Simulation summary

At the r2SCAN level, VTiSi2 in Cmmm shows a cell volume of 108.7 Å³, a number of formula units Z of 2 and a volume per atom of 13.59 Å³. At the MACE-MPA-0 (machine-learned potential) level, SmGaSe2 in #6 shows a cell volume of 95.13 Å³, a number of formula units Z of 1 and a volume per atom of 23.78 Å³. According to r2SCAN, HfTa2SiC4 in #156 has a cell volume of 108.8 Å³ and a number of formula units Z of 1. According to PBEsol, Mg5PdIn2 in #139 has a cell volume (16 atoms) of 318.8 Å³. According to PBEsol, RbIrPO6 in #149 (remark: doubtful) has a cell volume (Z = 1) of 130.8 Å³ and a volume per atom of 14.54 Å³. At the PET-OMat-S (machine-learned potential) level, LiSnAs in #166 shows a cell volume (hexagonal axes) of 415.8 Å³ and a number of formula units Z of 6. According to MS-B86bl, TiRu4In in #216 has a cell volume (Z = 4) of 374.7 Å³. According to PBEsol, In4GaN5 in #82 has a cell volume of 291.8 Å³, a number of atoms in the cell of 20 and a volume per atom of 14.59 Å³. At the r2SCAN+rVV10 level, NaAg3Ge4Si3S12 in #161 shows a cell volume (hexagonal axes) of 3076 Å³ and a number of formula units Z of 6. According to r2SCAN, Mn2Al9 in Cmcm has a cell volume (44 atoms) of 657.8 Å³ and a volume per atom of 14.95 Å³. According to PBEsol, Sr4BaTe5 in I4/mmm has a cell volume of 746.1 Å³, a number of formula units Z of 2 and a volume per atom of 37.31 Å³. At the SevenNet-0 (machine-learned potential) level, Y5C in R-3m shows a cell volume (hexagonal axes) of 500.5 Å³ and a number of atoms in the cell of 18. According to r2SCAN, Ni2SnS4 in #65 has a cell volume of 246.1 Å³ and a number of atoms in the cell of 14. At the r2SCAN+rVV10 level, Sm10Sb3Te3 in P-62m shows a cell volume of 457.1 Å³, a number of atoms in the cell of 16 and a volume per atom of 28.57 Å³. According to PBEsol, RbKSeS in #156 has a cell volume of 133.8 Å³ and a number of formula units Z of 1. According to r2SCAN, TaPt3 in Pmmn has a cell volume (8 atoms) of 124.7 Å³. According to PBEsol, CsSrCl3 in #8 has a cell volume of 356.0 Å³ and a number of formula units Z of 2. At the PBEsol level, Gd3ScS in #221 shows a cell volume of 143.4 Å³ and a number of atoms in the cell of 5. According to r2SCAN, CrV3P4 in #6 has a cell volume of 103.9 Å³ and a number of formula units Z of 1. At the PBEsol level, VHf in Pm-3m (remark: not the ground state) shows a cell volume (Z = 1) of 34.65 Å³. At the BEEF-vdW level, SnVS4 in #10 (remark: doubtful: it relaxed to a cell whose proportions differ from the given one's by over 8%) shows a cell volume of 136.1 Å³ and a number of formula units Z of 1. According to HSE06, CsSbTeO6 in #149 has a cell volume of 163.8 Å³ and a number of formula units Z of 1. According to HSEsol, Tc2GaAlSi2 in #5 has a cell volume of 156.7 Å³ and a number of formula units Z of 2. At the r2SCAN level, Zr2CoAl3 in #194 shows a cell volume (Z = 2) of 199.3 Å³.